Calculated properties

[r2SCAN+rVV10] ReCsCl6 (R-3, #148): ħω_p = 0.87 eV, rms Fermi velocity ⟨v_F²⟩^(1/2) = 1.36 ×10⁵ m/s, ρλ = 94.0 ×10⁻¹⁶ Ω m², smallest principal plasma frequency = 0.69 eV, Drude plasma energy (maximum over directions) = 0.95 eV, best-axis ρλ = 81.3 ×10⁻¹⁶ Ω m²
[r2SCAN + SOC] Zn16CoZr2 (R3m, #160): total spin magnetisation (μ₀M_spin) = 0.07 T
[r2SCAN+rVV10 with HSE06 band edges] Sn2Cd2SbP3 (C2, #5), P_Sb defect, in the growth that favours it most (remark: Its formation energy is below zero at every Fermi level, so either the crystal takes up this defect in bulk, or a competing phase that would limit it isn't listed): midgap formation energy = -0.12 eV
[HSE06] rutile titania, H_i–H_i (remark: sensitive to the host's soft mode): complex binding energy (Fermi level at the host's own trapped hole's level, energy cost of separating the pair) = 0.01 eV, complex binding energy (Fermi energy at mid-gap, energy cost of separating the pair) = 0.01 eV, complex binding energy (Fermi level at the host's own trapped electron's level, energy cost of separating the pair) = 0.03 eV, complex binding energy (neutral defects, energy cost of separating the pair) = 0.03 eV
[r²SCAN] Pd2Cu2P (Ccc2): imaginary dielectric function ε2 (interband only) at 0.5 eV = 45, imaginary dielectric function ε2 (interband only) at 0.75 eV = 40, imaginary dielectric function ε2 (interband only) at 1 eV = 28, imaginary dielectric function ε2 (interband only) at 1.25 eV = 21, imaginary dielectric function ε2 (interband only) at 1.5 eV = 14, imaginary dielectric function ε2 (interband only) at 2 eV = 18
[r2SCAN + SOC] PdS2O8 (C2/m, #12) (remark: The undoped crystal's own electrons and holes change the coefficient by 10 μV/K or more up to 10¹⁸ per cm³ at 900 K, and the second set's often at heavier doping and lower temperature too. Those values hang on the gap, and on giving electrons and holes the same relaxation time. r2SCAN usually makes a gap too narrow. HSE06 gives these bands a gap of 2.83 eV; The holes are so heavy that they may hop rather than move in bands, which the calculation assumes): Seebeck coefficient α at 900 K without doping = 41 μV K⁻¹
[r²SCAN] Sn3AgPd12 (P4/mmm, #123): DOS at the Fermi level (SOC included) = 0.69 per eV per atom
[r2SCAN+rVV10] PbS (P63/mmc) (remark: elastically unstable): mass per unit volume = 6.23 g cm⁻³; vs measured: PbS (phase not stated): density 7500 kg/m³ (cubic)
[r²SCAN] GaRh4Y2Si3 (P-4m2, #115), Ga and Si on each other's sites, charge: 0: energy cost of swapping two nearby atoms = -0.14 eV
[r2SCAN+rVV10] Y2LaCs3Se6 (C2/m, #12): lanthanum electric field gradient (Vzz) = 5.30 ×10²¹ V/m², asymmetry parameter of the electric field gradient at La = 0.07, absolute value of eQV_zz/h at the lanthanum nucleus = 26.4 MHz, frequency of the uppermost La NQR line = 5.66 MHz, yttrium electric field gradient (Vzz) = 1.41 ×10²¹ V/m², asymmetry parameter of the electric field gradient at Y = 0.08
[r²SCAN] Al2CoSr (Cmcm, #63): bare intraband plasma frequency ħω_p = 3.05 eV, lowest of the three principal unscreened plasma energies = 1.23 eV, lowest volume plasmon energy Ep = 12.83 eV, −ε1/ε2 at 633 nm = 0.34, percentage of solar radiation absorbed by an opaque slab = 44 %, VLT (10 nm film) = 44 %
[r2SCAN+D3(BJ)] VPtS3Se (P3m1), spins alternating (0001) planes: mean density of states in a window of roughly ±0.4 eV centred on EF = 0.351 states/eV per atom, maximum local spin moment = 1.323 μ_B, energy relative to the ferromagnetically initialized configuration = -1.14 meV per V atom
[r2SCAN+rVV10] Bi3La4(100) surface (I-43d, #220), top layer half a layer of La, then 2 Bi: work function φ = 3.2 eV
[r²SCAN] NaTl-type GaLi: mass per unit volume = 4.33 g cm⁻³, energy relative to competing phases = 11 meV per atom, atomisation energy per atom = 2.58 eV per atom, DOS at EF = 0.08 per eV per atom
[r²SCAN] SnRhZr(0001) surface (P-62c, #190), top layer Zr3Rh, then Rh: work function φ = 3.6 eV
[r²SCAN] Au5Ba3 (Cmcm, #63): mean atomic volume = 30 Å3/atom
[r²SCAN] Hg2IrF8 (C2/m): energy above the ground-state hull = 2 meV per atom, atomisation energy per atom = 3.01 eV per atom, mass per unit volume = 7.96 g cm⁻³, ΔEf with SOC = -1.646 eV per atom
[r²SCAN] indium(I) oxide (P-3m1, #164): mean atomic volume = 19 Å3/atom
[r²SCAN] Ga6Ni5 (Immm, #71): maximum ρλ over the transport axes = 15.5 ×10⁻¹⁶ Ω m²
[r²SCAN] Au3CuLa2 (Pmm2, #25): imaginary dielectric function ε2 (interband only) at 0.5 eV = 60, imaginary dielectric function ε2 (interband only) at 0.75 eV = 47, imaginary dielectric function ε2 (interband only) at 1 eV = 38, imaginary dielectric function ε2 (interband only) at 1.25 eV = 32, imaginary dielectric function ε2 (interband only) at 1.5 eV = 20, imaginary dielectric function ε2 (interband only) at 2 eV = 6.6
[r2SCAN+U] AlFeZnO4(110) surface (Imma, #74), top layer half a layer of Zn, then FeAlO4, from the bulk band edges: surface electron affinity χ = 3.8 eV
[r²SCAN] Al5Mo (P321, #150): reflectance (λ = 450 nm) = 54 %, reflectance (λ = 550 nm) = 54 %, reflectance (λ = 633 nm) = 55 %, reflectance (λ = 650 nm) = 55 %
[r²SCAN] CoFe4 (I4/m, #87): elastic tensor component C11 = 279 GPa, elastic tensor component C12 = 121 GPa, elastic tensor component C13 = 151 GPa, elastic tensor component C33 = 277 GPa, elastic tensor component C44 = 122 GPa, elastic tensor component C66 = 74.5 GPa
[r2SCAN+rVV10 shifted to the HSE06 gap] CuPrSrSe3 (Pnma, #62): long-wavelength index of refraction = 2.60, high-frequency relative permittivity = 6.75, n(589 nm) = 2.87, double refraction at long wavelengths = 0.084, optical birefringence at 589 nm = 0.044, photon energy hν at the 1 per micron onset of direct absorption = 2.27 eV